With r²SCAN+rVV10 with HSE06 band edges, we obtain for a substitutional oxygen impurity at the sulfur site in NbS$_{3}$ (P2$_{1}$/c, No. 14) (lattice site 4e (0.38, 0.16, 0.59), growth environment where the defect forms most readily) a defect formation enthalpy with the Fermi energy at midgap of 1.36 eV.
Calculations on a substitutional nitrogen impurity at the selenium site in Cu$_{2}$ZnGeSe$_{2}$S$_{2}$ (Pmn2$_{1}$, No. 31) (optimal growth conditions for forming the defect) with r²SCAN with HSE06 band edges yield a defect formation enthalpy with the Fermi energy at midgap of 2.45 eV.
Calculations on a silver-on-magnesium antisite defect in AgMg$_{2}$InSe$_{4}$ (I-42m, No. 121) (optimal growth conditions for forming the defect) with r²SCAN+rVV10 with HSE06 band edges yield a defect formation enthalpy with the Fermi energy at midgap of 0.49 eV.
With r²SCAN+rVV10 with HSE06 band edges, we obtain for a substitutional oxygen impurity at the chlorine site in InSb$_{2}$S$_{4}$Cl (C2/m, No. 12) (optimal growth conditions for forming the defect) a defect formation enthalpy with the Fermi energy at midgap of 0.82 eV.
Calculations on interstitial O in MgZnO2 (Pmc21) (in the growth that favours it most) with r²SCAN with HSE06 band edges (remark: further charges may be stable) yield a defect formation enthalpy with the Fermi energy at midgap of 2.47 eV.
Calculations on a missing iodine atom in TaTe$_{4}$I (P-1, No. 2) (chemical potentials set by the host's decomposition products) with r²SCAN+rVV10 with HSE06 band edges yield a defect formation enthalpy with the Fermi energy at midgap of 0.34 eV.
Calculations on a missing strontium atom in ordered Sr$_{0.5}$Ca$_{0.5}$P (P-62m, No. 189) (optimal growth conditions for forming the defect) with r²SCAN+rVV10 with HSE06 band edges yield a defect formation enthalpy with the Fermi energy at midgap of 2.23 eV.
Calculations on a substitutional magnesium impurity at the indium site in Ag$_{2}$InGaSe$_{4}$ (I-4, No. 82) (optimal growth conditions for forming the defect) with r²SCAN+rVV10 with HSE06 band edges yield a defect formation enthalpy with the Fermi energy at midgap of 0.39 eV.
Calculations on S on As's site in CaGa2As2 (R-3m) (in the growth that favours it most) with r²SCAN with HSE06 band edges yield a defect formation enthalpy with the Fermi energy at midgap of 2.15 eV.
With r²SCAN with HSE06 band edges, we obtain for a substitutional silicon impurity at the aluminum site in ordered In$_{0.5}$Al$_{0.5}$P (P-4m2, No. 115) (optimal growth conditions for forming the defect) (remark: further charges may be stable) a defect formation enthalpy with the Fermi energy at midgap of 0.28 eV.
Calculations on a substitutional fluorine impurity at the sulfur site in CuMg$_{2}$InS$_{4}$ (I-42m, No. 121) (optimal growth conditions for forming the defect) with r²SCAN with HSE06 band edges yield a defect formation enthalpy with the Fermi energy at midgap of 1.45 eV.
With r²SCAN with HSE06 band edges, we obtain for a substitutional nitrogen impurity at the oxygen site in SrCu$_{2}$O$_{2}$ (I4$_{1}$/amd, No. 141) (optimal growth conditions for forming the defect) (remark: further charges may be stable) a defect formation enthalpy with the Fermi energy at midgap of 3.08 eV.
Calculations on Si vacancy in SrY2Si3O10 (P-1) (site 2i at 0.17 0.23 0.04, in the growth that favours it most) with r²SCAN with HSE06 band edges (remark: further charges may be stable) yield a defect formation enthalpy with the Fermi energy at midgap of 3.62 eV.
With r²SCAN with HSE06 band edges, we obtain for a substitutional aluminum impurity at the zinc site in Zn$_{2}$SiO$_{4}$-III (optimal growth conditions for forming the defect) (remark: further charges may be stable) a defect formation enthalpy with the Fermi energy at midgap of -0.43 eV.
With r²SCAN with HSE06 band edges, we obtain for an interstitial hydrogen atom in AgBi$_{3}$O$_{2}$(PO$_{4}$)$_{2}$ (P1, No. 1) (chemical potentials set by the host's decomposition products) a defect formation enthalpy with the Fermi energy at midgap of 1.05 eV.
With r²SCAN with HSE06 band edges, we obtain for a substitutional indium impurity at the cadmium site in AgCd$_{2}$AlS$_{4}$ (I-42m, No. 121) (optimal growth conditions for forming the defect) (remark: further charges may be stable) a defect formation enthalpy with the Fermi energy at midgap of -0.01 eV.
Calculations on a missing copper atom in Cu$_{2}$ZnSiTe$_{3}$S (Cm, No. 8) (optimal growth conditions for forming the defect) with r²SCAN with HSE06 band edges yield a defect formation enthalpy with the Fermi energy at midgap of 0.01 eV.
Calculations on the sulfur self-interstitial in argyrodite-type Ag$_{7}$TaS$_{6}$ (Pc, No. 7) (optimal growth conditions for forming the defect) with r²SCAN with HSE06 band edges yield a defect formation enthalpy with the Fermi energy at midgap of 0.67 eV.
Calculations on an interstitial hydrogen atom in Ag$_{2}$CdSiSe$_{2}$S$_{2}$ (C2, No. 5) (optimal growth conditions for forming the defect) with r²SCAN with HSE06 band edges yield a defect formation enthalpy with the Fermi energy at midgap of 1.39 eV.
Calculations on Ge on N's site in Ca4GeN4 (P21/c) (site 4e at 0.4 0.52 0.61, in the growth that favours it most) with r²SCAN with HSE06 band edges (remark: further charges may be stable) yield a defect formation enthalpy with the Fermi energy at midgap of 2.53 eV.
With r²SCAN with HSE06 band edges, we obtain for a substitutional promethium impurity at the mercury site in HgBeSe$_{2}$ (Pna2$_{1}$, No. 33) (optimal growth conditions for forming the defect) a defect formation enthalpy with the Fermi energy at midgap of 1.27 eV.
Calculations on a missing sulfur atom in Cu$_{2}$MgSiSe$_{2}$S$_{2}$ (Fmm2, No. 42) (optimal growth conditions for forming the defect) with r²SCAN with HSE06 band edges yield a defect formation enthalpy with the Fermi energy at midgap of 2.29 eV.
With r²SCAN+rVV10 with HSE06 band edges, we obtain for a missing oxygen atom in Sr$_{4}$As$_{2}$O (I4/mmm, No. 139) (optimal growth conditions for forming the defect) (remark: further charges may be stable) a defect formation enthalpy with the Fermi energy at midgap of 0.04 eV.
Calculations on a tellurium-on-selenium antisite defect in Ag$_{2}$Ga$_{2}$Te$_{3}$Se (C2, No. 5) (optimal growth conditions for forming the defect) with r²SCAN+rVV10 with HSE06 band edges yield a defect formation enthalpy with the Fermi energy at midgap of -0.01 eV.
With r²SCAN+rVV10 with HSE06 band edges, we obtain for an interstitial hydrogen atom in MgHg$_{2}$S$_{3}$ (Imm2, No. 44) (optimal growth conditions for forming the defect) a defect formation enthalpy with the Fermi energy at midgap of 0.74 eV.
Calculations on a germanium-on-zinc antisite defect in orthorhombic ZnGeN$_{2}$ (chemical potentials set by the host's decomposition products) with r²SCAN with HSE06 band edges yield a defect formation enthalpy with the Fermi energy at midgap of 0.80 eV.
Calculations on O vacancy in LaTa3O9 (Pnma) (site 8d at 0.03 0.03 0.16, in the growth that favours it most) with r²SCAN with HSE06 band edges yield a defect formation enthalpy with the Fermi energy at midgap of -2.23 eV.
Calculations on a substitutional antimony impurity at the tin site in HfSnS$_{3}$ (Pnma, No. 62) (optimal growth conditions for forming the defect) with r²SCAN+rVV10 with HSE06 band edges (remark: further charges may be stable) yield a defect formation enthalpy with the Fermi energy at midgap of 0.17 eV.
With r²SCAN+rVV10 with HSE06 band edges, we obtain for a missing chlorine atom in TaI$_{2}$Cl$_{2}$ (Immm, No. 71) (chemical potentials set by the host's decomposition products) a defect formation enthalpy with the Fermi energy at midgap of 0.92 eV.
Calculations on Cl on O's site in Bi2SiO5 (Cmc21) (site 8b at 0.25 0.49 0.22, in the growth that favours it most) with r²SCAN with HSE06 band edges (remark: further charges may be stable) yield a defect formation enthalpy with the Fermi energy at midgap of 2.28 eV.
With r²SCAN+rVV10 with HSE06 band edges, we obtain for a missing sulfur atom in K$_{2}$AgSbS$_{4}$ (Pnn2, No. 34) (Wyckoff position 4c at (0.22, 0.58, 0.64), growth conditions giving the defect its lowest formation energy) (remark: further charges may be stable) a defect formation enthalpy with the Fermi energy at midgap of 0.69 eV.
Calculations on a missing sodium atom in Na$_{8}$Ga$_{2}$O$_{7}$ (P2$_{1}$/c, No. 14) (lattice site 4e (0.16, 0.5, 0.48), growth environment where the defect forms most readily) with r²SCAN with HSE06 band edges (remark: further charges may be stable) yield a defect formation enthalpy with the Fermi energy at midgap of 0.58 eV.